Calculated properties

[r²SCAN+rVV10] AuVP2Se6 in P1 (remark: the magnetic order is undecided): maximum on-site magnetic moment = 1.88 Bohr magnetons, saturation magnetization = 0.10 T, magnetic energy difference ΔE = E_other − EFM (lowest-energy other order) = 1 meV per magnetic atom
[r2SCAN] K3Na3MgMn12Ga4As12Te4 in P-3m1: maximum on-site magnetic moment = 4.06 Bohr magnetons, saturation magnetization = 0.00 T, abs((N_↑ − N_↓)/(N_↑ + N_↓)) at EF = 0.00 %, magnetic energy difference ΔE = E_other − EFM (lowest-energy other order) = -278.4 meV per magnetic atom
[r2SCAN] V2GaSn in Cmmm: maximum on-site magnetic moment = 1.99 Bohr magnetons, saturation magnetization = 0.00 T, abs((N_↑ − N_↓)/(N_↑ + N_↓)) at EF = 0.00 %
[r2SCAN] BaMnZn2GeAs in Cmcm: maximum on-site magnetic moment = 3.94 Bohr magnetons, saturation magnetization = 0.00 T, abs((N_↑ − N_↓)/(N_↑ + N_↓)) at EF = 0.00 %, magnetic energy difference ΔE = E_other − EFM (lowest-energy other order) = -409 meV per magnetic atom
[r²SCAN+U+rVV10] nickel cobalt tin oxide (NiCo2SnO6) in Pc: maximum on-site magnetic moment = 1.65 Bohr magnetons, saturation magnetization = 0.00 T
[PBEsol] yttrium iron ruthenium carbide (Y2FeRuC2) in P4_2/mcm: maximum on-site magnetic moment = 0.96 Bohr magnetons, saturation magnetization = 0.00 T, abs((N_↑ − N_↓)/(N_↑ + N_↓)) at EF = 0.00 %, magnetic energy difference ΔE = E_other − EFM (lowest-energy other order) = -6 meV per magnetic atom
[r2SCAN] calcium vanadium oxide (Ca6VO8) in Fm-3m (remark: the magnetic order is undecided): maximum on-site magnetic moment = 0.79 Bohr magnetons, saturation magnetization = 0.00 T, magnetic energy difference ΔE = E_other − EFM (lowest-energy other order) = -1 meV per magnetic atom
[HSE06] MgNiGeO4 in Imma: maximum on-site magnetic moment = 1.69 Bohr magnetons, saturation magnetization = 0.00 T, magnetic energy difference ΔE = E_other − EFM (lowest-energy other order) = -93 meV per magnetic atom